Simulation summary

| Crystal | Symmetry | Method | Result |
|---|---|---|---|
| TaMn4Ir | F-43m, no. 216 | r2SCAN meta-GGA | unit cell volume (Z = 4) 325.4 Å³ |
| niobium monoarsenide | I4_1md, no. 109 | SevenNet-0 (machine-learned potential) | unit cell volume 143.9 Å³; number of formula units Z 4 |
| AgMg3Zn2 | Amm2 | r2SCAN meta-GGA | unit-cell volume 211.8 Å³; number of formula units Z 2 |
| BaCd2 | Fd-3m | r2SCAN meta-GGA | unit cell volume (24 atoms) 731.8 Å³ |
| Ti6W5Ru | Immm | r2SCAN meta-GGA | volume of the unit cell (Z = 2) 376.3 Å³; volume per atom 15.68 Å³ |
| WSbO5F | Ima2, no. 46 | r2SCAN meta-GGA | conventional cell volume 549.8 Å³; number of formula units Z 4; volume per atom 17.18 Å³ |
| LiCuZnSnS2Se2 | P1, no. 1 | r2SCAN meta-GGA | volume of the conventional unit cell 175.9 Å³; number of formula units Z 1 |
| ScIrAl5 | P4/mmm, no. 123 | r2SCAN meta-GGA | unit-cell volume 118.9 Å³; number of formula units Z 1 |
| ordered Cd0.75Mg0.25Te0.5Se0.5 | Pm, no. 6 | GGA-PBEsol | conventional cell volume (8 atoms) 246.9 Å³ |
| SrIr4P3 | P4/mmm, no. 123 | BLYP | unit cell volume 146.2 Å³; number of atoms in the cell 8 |
| NaLi2Se9 | Imm2, no. 44 | HSEsol | conventional cell volume (24 atoms) 544.2 Å³ |
| Sr3Au2O4 | Pnnm, no. 58 | r2SCAN meta-GGA | volume of the conventional unit cell 332.6 Å³; number of atoms in the cell 18 |
| Hf2Ti2NbC5 | Imm2 | SevenNet-0 (machine-learned potential) | unit cell volume (20 atoms) 228.7 Å³; volume per atom 11.44 Å³ |
| Ta2AuZn | P4/mmm | r2SCAN meta-GGA | cell volume (Z = 1) 65.84 Å³; volume per atom 16.46 Å³ |
| FeCo3 | P4/mmm, no. 123 | EAM (force field) | volume of the conventional unit cell (Z = 1) 45.00 Å³ |
| Sc3GaN | P63/mmc | SOGGA | unit cell volume 167.0 Å³; number of formula units Z 2 |
| In2S3 | Pbcn | HSE06 hybrid DFT | cell volume 428.6 Å³; number of atoms in the cell 20; volume per atom 21.43 Å³ |
| InAl3P4 | I-42m | GFN1-xTB (tight binding) | cell volume 361.7 Å³; number of atoms in the cell 16 |
| delafossite AgCoO2 | R-3m | optB88-vdW | unit cell volume (hexagonal axes) 129.3 Å³; number of formula units Z 3; volume per atom 10.78 Å³ |
| Fe4Co5Pt | Cmmm, no. 65 | GGA-PBEsol | conventional cell volume (Z = 2) 231.9 Å³; volume per atom 11.59 Å³ |
| lutetium tribromide | P6_3/m, no. 176 | MS0 | conventional cell volume 292.0 Å³; number of formula units Z 2; volume per atom 36.50 Å³ |
| Mg2HgIn2Pb | Pm, no. 6 | MACE-MPA-0 (machine-learned potential) | unit cell volume 305.1 Å³; number of atoms in the cell 12 |
| NaN3 | R-3m | MS-PBEl | cell volume V (hexagonal axes) 186.6 Å³; number of formula units Z 3; volume per atom 15.55 Å³ |
| Au3Cd | Pm-3m, no. 221 | GGA-PBEsol | unit-cell volume 70.04 Å³; number of formula units Z 1 |